YNiBN [P4/nmm] / DFT-r2SCAN / bulk modulus: 193 GPa
Pd₇Bi₂Se₂ [C2/m] / DFT-r2SCAN / resistivity times mean free path along worst axis: 27.2 ×10⁻¹⁶ Ω m²
V₃NbFe₂ [P4/mmm] / DFT-PBEsol / lattice constant a: 2.924 Å / lattice constant c: 8.946 Å / density: 7.759 g/cm³ / mean distance to the nearest neighbour: 2.519 Å
AgTi₄S₈ [R3̄m] / DFT-r2SCAN / volume: 20.6 Å³/atom
TiNb₂Se₆ [C2/m] / r²SCAN+rVV10 / colour CIELAB (L*): 64 / colour CIELAB (a*): 10 / colour CIELAB (b*): 12 / colour CIELAB (C*): 16
MnGe(SO₄)₃ [R3c] / r²SCAN+U and HSE06 / static dielectric constant: 6.6
V₃W₅ [Im3̄m], Mo incorporated on the W sublattice (next to 8 W), substitution level 1/20 / DFT-HSE06 / substitution energy: -0.04 eV
kesterite-type Cu₂ZnSnS₄, holes / r²SCAN + SOC (remark: The undoped crystal's own electrons and holes change the coefficient by 10 μV/K or more up to 10¹⁸ per cm³ at 600 K and up to 10¹⁹ at 900 K, and the second set's often at heavier doping and lower temperature too. Those values, of which some even have their sign reversed, hang on the gap, and on giving electrons and holes the same relaxation time. r2SCAN usually makes a gap too narrow. HSE06 gives these bands a gap of 1.32 eV) / Seebeck coefficient at 300 K (doping 1e+18 per cm³): 556 μV/K / Seebeck coefficient at 300 K (doping 1e+19 per cm³): 364 μV/K / Seebeck coefficient at 300 K (doping 1e+20 per cm³): 201 μV/K / Seebeck coefficient at 300 K (doping 1e+21 per cm³): 76 μV/K
TlCoVCl₆ [C2] / r²SCAN+U+rVV10 / electron effective mass: 14.00 m_e
Ca₂Au₂Ga₃ [C2/m] / DFT-r2SCAN / plasma frequency: 4.68 eV / rms Fermi velocity: 6.43 ×10⁵ m/s / resistivity times mean free path: 15.9 ×10⁻¹⁶ Ω m² / lowest plasma frequency: 3.93 eV / highest plasma frequency: 5.11 eV / resistivity times mean free path along best axis: 14.0 ×10⁻¹⁶ Ω m²
CsRbK₂V₂O₇ [C2/m] / DFT-r2SCAN / energy above hull: 37 meV/atom / cohesive energy: 4.93 eV/atom / density: 3.36 g/cm³
Rb₂TlInO₄ [I4̄] / DFT-HSE06 / theoretical least direct gap: 2.34 eV / theoretical band gap with spin-orbit coupling: 2.34 eV
As₂S₅ [Fdd2], holes / r²SCAN + SOC / Seebeck coefficient at 300 K (doping 1e+18 per cm³): 623 μV/K / Seebeck coefficient at 300 K (doping 1e+19 per cm³): 425 μV/K / Seebeck coefficient at 300 K (doping 1e+20 per cm³): 232 μV/K / Seebeck coefficient at 300 K (doping 1e+21 per cm³): 83 μV/K
Ba₃Ge₆O₁₂N₂ [P3̄] / DFT-r2SCAN / shear modulus: 30.3 GPa / Young's modulus: 79.0 GPa / Poisson ratio: 0.30 / density: 5.10 g/cm³ / hydrostatic bulk modulus: 64.9 GPa / universal anisotropy index: 1.9
PtIrS₄ [C2/m] / r²SCAN+rVV10 / resistivity times mean free path along worst axis: 36.0 ×10⁻¹⁶ Ω m²
Sr₂(O₂)F₂ [C2/m], electrons in the conduction band / HSE06 + SOC / Seebeck coefficient at 600 K (doping 1e+18 per cm³): -701 μV/K / Seebeck coefficient at 600 K (doping 1e+19 per cm³): -503 μV/K / Seebeck coefficient at 600 K (doping 1e+20 per cm³): -308 μV/K / Seebeck coefficient at 600 K (doping 1e+21 per cm³): -137 μV/K
fcc Th(111) grown on trigonal BaMg₂Sb₂(0001) / r²SCAN+rVV10 (remark: this method failed a lab check: work of separation) / work of separation: 1.16 J/m²
BaCa₂MgZn₄ [R3̄m] / DFT-r2SCAN / reflectance (450 nm): 56 % / reflectance (550 nm): 66 % / reflectance (633 nm): 68 % / reflectance (650 nm): 69 %
NaMnAs [P4/nmm] / r²SCAN and HSE06 / electronic permittivity: 7.68 / ionic permittivity: 4.25 / refractive index: 2.77 / birefringence: 0.404 / reflectance below the gap: 0.221 / electronic polarisability: 10.1 Å³ per formula unit
LiTl₂YbCl₆ [P2₁/c] / r²SCAN+rVV10 / nearest neighbours (Li–Cl): 2.54 Å / nearest neighbours (Yb–Cl): 2.58 Å / nearest neighbours (Tl–Cl): 3.21 Å
Ba₂NiReO₆ [Fm3̄m] / r²SCAN+U / interband ε2 (0.5 eV): 0.89 / interband ε2 (0.75 eV): 0.06 / interband ε2 (1 eV): 0.00 / interband ε2 (1.25 eV): 0.00 / interband ε2 (1.5 eV): 0.00 / interband ε2 (2 eV): 0.00
Ca₃SeS₂ [P3̄m1], electrons in the conduction band / HSE06 + SOC / Seebeck coefficient at 600 K (doping 1e+18 per cm³): -584 μV/K / Seebeck coefficient at 600 K (doping 1e+19 per cm³): -386 μV/K / Seebeck coefficient at 600 K (doping 1e+20 per cm³): -197 μV/K / Seebeck coefficient at 600 K (doping 1e+21 per cm³): -61 μV/K
V5FeSi2 [P-4m2] / DFT-r2SCAN / states at the Fermi level per eV per atom of its element (V 3d): 0.66 / states at the Fermi level per eV per atom of its element (Fe 3d): 0.42 / states at the Fermi level per eV per atom of its element (Si 3p): 0.086
BeHgZn₃S₃Te₂ [Cm] / DFT-PBEsol (remark: doubtful) / mean electronic relative permittivity: 8.346 / long-wavelength refractive index (mean over directions): 2.889
HfO2 [P42/nmc] / DFT-r2SCAN / bulk modulus: 201 GPa [experiment: HfO2 (PbCl2 type, Pnma): bulk modulus = 340 GPa]
Sc₂Hf₄Ta₃ [P6₃/mcm] / DFT-PBEsol / volume: 20.3 Å³/atom
Nb₂IrSe₆ [C2/m] / r²SCAN+rVV10 / nearest neighbours (Nb–Se): 2.47 Å / nearest neighbours (Ir–Se): 2.53 Å
La₃Au₂Sb₃ [P6₃/mmc] / r²SCAN+rVV10 / electrons per atom (filled shells, Sb 5s): 1.5 / band centre from the Fermi level (filled shells, Sb 5s): -9.75 eV / electrons per atom (filled shells, Sb 5p): 3.7 / band centre from the Fermi level (filled shells, Sb 5p): -2.73 eV
C₁₄H₈Li₂O₄ [P2₁/c], holes / r²SCAN + SOC (remark: The holes are so heavy that they may hop rather than move in bands, which the calculation assumes) / Seebeck coefficient at 600 K (doping 1e+18 per cm³): 748 μV/K / Seebeck coefficient at 600 K (doping 1e+19 per cm³): 549 μV/K / Seebeck coefficient at 600 K (doping 1e+20 per cm³): 350 μV/K / Seebeck coefficient at 600 K (doping 1e+21 per cm³): 147 μV/K
BiCu2AlSe4 [I-42m] / r²SCAN and r²SCAN+rVV10 / highest polar longitudinal frequency: 368 cm-1
TbB2 [P6/mmm] / DFT-r2SCAN / wavelength (dip in reflectance): 440 nm / reflectance (dip in reflectance): 26 %
cubic perovskite CsAuBr₃ / rev-vdW-DF2 / theoretical band gap: 0.00 eV [experiment: CsAuBr3 (distorted perovskite, I4/mmm): optical gap = 1.6 eV (optical reflectivity)]